crystal & space group & functional & result \\
\hline
Cs₃Ho₂Br₉ & R-3c, no. 167 & r²SCAN+rVV10 & one-dimensional rms displacement of Cs atoms at 0 K 0.054 angstrom; one-dimensional rms displacement of Ho atoms at 0 K 0.039 angstrom; one-dimensional rms displacement of Br atoms at 0 K 0.056 angstrom \\
sodium hexachloromolybdate(III) & P-31c, no. 163 & r²SCAN+U+rVV10 & one-dimensional rms displacement of Na atoms at 0 K 0.074 angstrom; one-dimensional rms displacement of Mo atoms at 0 K 0.043 angstrom; one-dimensional rms displacement of Cl atoms at 0 K 0.064 angstrom \\
SrMn(BO₃)₂ & R-3, no. 148 & r²SCAN+U & one-dimensional rms displacement of Sr atoms at 0 K 0.041 angstrom; one-dimensional rms displacement of Mn atoms at 0 K 0.035 angstrom; one-dimensional rms displacement of B atoms at 0 K 0.051 angstrom; one-dimensional rms displacement of O atoms at 0 K 0.055 angstrom \\
Cs₅Br₄Cl & Immm, no. 71 & r²SCAN+rVV10 & one-dimensional rms displacement of Cs atoms at 0 K 0.053 angstrom; one-dimensional rms displacement of Br atoms at 0 K 0.060 angstrom; one-dimensional rms displacement of Cl atoms at 0 K 0.074 angstrom \\
MnGeO3 & C2/c & r²SCAN+U & one-dimensional rms displacement of Mn atoms at 0 K 0.045 angstrom; one-dimensional rms displacement of Ge atoms at 0 K 0.036 angstrom; one-dimensional rms displacement of O atoms at 0 K 0.057 angstrom \\
Y₂Pd₂O₇ & Fd-3m, no. 227 & DFT-r2SCAN & one-dimensional rms displacement of Y atoms at 0 K 0.036 angstrom; one-dimensional rms displacement of Pd atoms at 0 K 0.028 angstrom; one-dimensional rms displacement of O atoms at 0 K 0.052 angstrom \\
cadmium diphosphide & I4₁22, no. 98 & DFT-r2SCAN & one-dimensional rms displacement of Cd atoms at 0 K 0.045 angstrom; one-dimensional rms displacement of P atoms at 0 K 0.049 angstrom \\
pentavanadium octasulfide & C2/m, no. 12 & DFT-r2SCAN & one-dimensional rms displacement of V atoms at 0 K 0.043 angstrom; one-dimensional rms displacement of S atoms at 0 K 0.047 angstrom \\